[PBE] rock-salt MgS (Fm-3m): C44 = 54.03 GPa, ν (Hill average) = 0.216, polycrystalline longitudinal sound velocity = 7.402 km/s, polycrystalline shear wave velocity = 4.455 km/s, Debye temperature (elastic) = 561.2 K